Within r2SCAN with HSE06 band edges, Si on Ga's site in CuAu-ordered GaAlN2 in P-4m2 (in the growth that favours it most) is found to have an energy of defect formation with the Fermi level at the gap centre of -0.45 eV.
Within r²SCAN, BaCr6S8 in R-3 is found to have a formation enthalpy of -1.15 eV per atom.
Within r2SCAN with HSE06 band edges, the Bi self-interstitial (Bi_i) in Bi12SnO20 in I23 (remark: further charges may be stable) is found to have an ε(1+/3+) − Ev of 2.45 eV.
Within r2SCAN with HSE06 band edges, an O-site vacancy (V_O) in BaBi2B4O10 in P2_1/c (4e site (0.44, 0.12, 0.41)) (remark: further charges may be stable) is found to have an ε(1+/2+) − Ev of 2.63 eV, an Ec − ε(1+/2+) of 2.07 eV, an ε(0/1+) − Ev of 2.80 eV and an Ec − ε(0/1+) of 1.90 eV.
Within r2SCAN+rVV10, CH6CaCl3N3 in Pnma is found to have an EFG Vzz (Ca) of -1.30 ×10²¹ V/m², a η of the EFG at Ca of 0.04, a Ca quadrupolar coupling magnitude of 1.28 MHz, a highest nuclear quadrupole resonance frequency of calcium of 0.275 MHz, an EFG Vzz (C) of 2.70 ×10²¹ V/m² and a η of the EFG at C of 0.02.
Within r²SCAN, LaTiTaIr2 in I-4m2 is found to have a B0 of 155 GPa.
T2-MgAl2C2 in P-3m1 was studied in HSE, where its calculated Eg equals 2.49 eV.
A Se-site vacancy (V_Se) in CdZn4Se5 in R3m (3a (0, 0, 0.64)) was studied in r2SCAN with HSE06 band edges, where its ε(0/2+) − Ev equals 0.28 eV and its Ec − ε(0/2+) equals 1.62 eV.
SrPd(SeO3)2 in C2/c (300 K) was studied in r²SCAN, where its wavenumber below which vibrational modes carry 50% of the heat current equals 46 1/cm and its wavenumber below which vibrational modes carry 90% of the heat current equals 174 1/cm.
Within r²SCAN, Y6CN2S3 in C2/m is found to have a S 3p orbital occupancy per atom of 4.7 and a DOS-weighted average of E − EF over occupied S 3p states of -4.93 eV.
KBa2TlI6 in R3 was studied in PET-MAD-S 1.6 (machine-learned potential), where its formation enthalpy equals -1.86 eV per atom.
Within r²SCAN, Sr4Sn4O11 in Pm is found to have an elastic modulus c11 of 251 GPa, an elastic modulus c12 of 86.3 GPa, an elastic modulus c13 of 91.9 GPa, an elastic modulus c22 of 202 GPa, an elastic modulus c23 of 69.2 GPa and an elastic modulus c33 of 243 GPa.
LiPaI6 in C2 was studied in r2SCAN+rVV10, where its calculated Eg equals 1.45 eV.
Within r2SCAN with HSE06 band edges, a Nb-for-Ti substitution (Nb_Ti) in CaHfTi2O7 in P-1 (lattice site 2i, frac. coords [0.13, 0.88, 0.25]) is found to have a number of unpaired spins in charge state +1 of 0.00, a number of unpaired spins in charge state 0 of 1 and a number of unpaired spins in charge state -1 of 0.00.
ScFePt2 in I4/mmm was studied in r²SCAN, where its net magnetic moment μ equals 0.78 μB/atom.
Positive charge carriers (holes) in CdGeAsP in I2_12_12_1 was studied in r2SCAN+SOC (remark: The undoped crystal's own electrons and holes change the coefficient by 10 μV/K or more up to 10¹⁸ per cm³ at 900 K, and the second set's often at heavier doping and lower temperature too. Those values hang on the gap, and on giving electrons and holes the same relaxation time. r2SCAN usually makes a gap too narrow. HSE06 gives these bands a gap of 1.07 eV), where its Seebeck coefficient (1e+18 cm⁻³ doping, 600 K) equals 542 μV/K, its Seebeck coefficient (1e+19 cm⁻³ doping, 600 K) equals 352 μV/K, its Seebeck coefficient (1e+20 cm⁻³ doping, 600 K) equals 194 μV/K and its Seebeck coefficient (1e+21 cm⁻³ doping, 600 K) equals 87 μV/K.